Within r2SCAN+rVV10, ordered BaTe0.5S0.5 (Pmmn, No. 59) is found to have a m_e* (DOS) of 0.84 m0, an effective density of states in the conduction band at 300 K of 1.9e+19 cm⁻³, an energy difference between the first and second conduction bands of 0.00 eV, an effective mass of holes of 0.70 m0, a hole DOS effective mass of 0.89 m0 and a hole effective density of states (Nv) at 300 K of 2.1e+19 cm⁻³.
ZnPd6Ta (P4/mmm, No. 123) was studied in HISS, where its volume equals 14.9 Å³/atom.
Within HSE06 with r2SCAN's spin-orbit shift, the 2D heterostructure MoSeTe/ZrSe2 (remark: unreliable, as it has next to no gap) is found to have a calculated band gap E_g of ZrSe2 of 1.08 eV and a calculated band gap E_g of MoSeTe of 1.59 eV.
BiPd3Sr2 (R-3m, No. 166) was studied in r²SCAN, where its absolute value of the nuclear quadrupole coupling constant of palladium equals 121 MHz, its Pd NQR frequency ν_NQR (highest line) equals 35.6 MHz, its principal EFG component V_zz at the Bi site equals 39.8 ×10²¹ V/m², its EFG asymmetry (Bi) equals 0.00, its absolute value of the nuclear quadrupole coupling constant of bismuth equals 406 MHz and its Bi NQR frequency ν_NQR (highest line) equals 67.7 MHz.